formula & symmetry & case & functional & result \\
\hline
Rh4AgLi & Pmmm & +2.4% shear strain between [010] and [001] & HISS+SOC & electronic DOS in a window of about ±0.2 eV centered on the Fermi energy 0.532 states/eV per atom; strain energy 2.401 meV per atom; τ_shear 2.293 GPa \\
antifluorite K2Se & - & - & r2SCAN+rVV10 & dω/dP of the highest-frequency phonon 13.2 cm-1/GPa; −∂ln ν/∂ln V for the topmost phonon mode 1.90; lowest mode gamma of vibrations at 50 cm-1 or higher 1.3; bulk modulus (K) 19 GPa \\
(1 1 -2) O5Sr2W surface & C2/c, monoclinic & outermost layer O, subsurface 2 O, 2 O and 2 Sr, from the bulk band edges & DFT-r2SCAN & conduction band minimum below the vacuum level 3.23 eV \\
CsTe3YZn & Cmcm, orthorhombic & - & strained cells' stresses (r2SCAN+rVV10) & longitudinal modulus used as AMSET input 42 GPa \\
Cu2Fe3O24P6Te & P1, triclinic & - & r2SCAN+U & average Bader volume of Cu 14.2 Å3; average Bader volume of Fe 7.5 Å3; average Bader volume of P 2.8 Å3; average Bader volume of Te 8.2 Å3; average Bader volume of O 15.3 Å3 \\
Pd4PtAg4 & I4/mmm & - & MACE-MPA-0 (machine-learned potential) & θ_D from elastic constants 250.2 K \\
Ca3Cl3P perovskite & - & - & DFT-HSE06 & calculated smallest direct gap 2.75 eV; calculated energy gap including spin-orbit interaction 2.74 eV \\
4H-CSi & - & F_i-N_C complex & DFT-HSE06 & metastable E(+/2+) - E_VBM 1.34 eV; metastable E_CBM - E(+/2+) 1.80 eV \\
Ga2MgSc & Cmcm, orthorhombic & - & DFT-r2SCAN & absorption cross section per unit volume of a small sphere in water from 400 to 700 nm 14 μm²/μm³; absorption cross section per unit volume of a small sphere in water from 700 to 1350 nm 5.5 μm²/μm³ \\
F2OPt & Pca21, orthorhombic & two-dimensional structure, 2 ML & r2SCAN+D3(BJ) & calculated bandgap 1.04 eV \\
Ag2F6Mn & C2/m, monoclinic & - & r2SCAN+U & hole effective mass at 11° from the c axis 1.6 m_e; hole effective mass m_h* at 11° from the (100) normal 9.6 m_e; hole effective mass along b 14 m_e \\
Ag2S2SeZr & C2/m, monoclinic & - & DFT-r2SCAN & hole effective mass at 7° from the c axis 0.41 m_e; hole effective mass along b 1.1 m_e; hole effective mass m_h* at 7° from the (100) normal 3.0 m_e \\